Li2PdBa (R-3m), using the BaPdAg2 cell parameters
functional: DFT-LDA
remark: without LO-TO splitting
highest-frequency Γ mode without LO–TO splitting: 377 1/cm

DyNaS2 (R-3m), (11-20)-plane biaxial strain: -2%
functional: MACE-MPA-0 (machine-learned potential)
remark: without LO-TO splitting
highest-frequency Γ mode without LO–TO splitting: 269 1/cm

barium metaphosphate (BaP2O6) (P2_12_12_1)
functional: r2SCAN meta-GGA
remark: without LO-TO splitting
highest-frequency Γ mode without LO–TO splitting: 1334 1/cm

BaSc2Te4O12 (P-1)
functional: r²SCANh
remark: without LO-TO splitting
highest-frequency Γ mode without LO–TO splitting: 838 1/cm

ZnAg2Au (I4/mmm)
functional: DFT (PBEsol)
remark: without LO-TO splitting
highest-frequency Γ mode without LO–TO splitting: 166 1/cm

In6P5As (P-4m2)
functional: GFN1-xTB (tight binding)
remark: without LO-TO splitting
highest-frequency Γ mode without LO–TO splitting: 354 1/cm

Ir7Os (Fm-3m)
functional: r2SCAN meta-GGA
remark: without LO-TO splitting
highest-frequency Γ mode without LO–TO splitting: 192 1/cm

BiIrZr (F-43m)
functional: r2SCAN meta-GGA
remark: without LO-TO splitting
highest-frequency Γ mode without LO–TO splitting: 182 1/cm

Al2In2P3Sb (R3m), (11-20)-plane biaxial strain: +2%
functional: HSE06 hybrid DFT
remark: without LO-TO splitting
highest-frequency Γ mode without LO–TO splitting: 425 1/cm

SnSi5N8 (F-43m)
functional: DFT (PBEsol)
remark: without LO-TO splitting
highest-frequency Γ mode without LO–TO splitting: 1023 1/cm

Ca3Zr2O7 (Cmcm)
functional: r2SCAN meta-GGA
remark: has imaginary modes; without LO-TO splitting
highest-frequency Γ mode without LO–TO splitting: 787 1/cm

SnTi3 (Pm-3m)
functional: HSEsol
remark: without LO-TO splitting
highest-frequency Γ mode without LO–TO splitting: 264 1/cm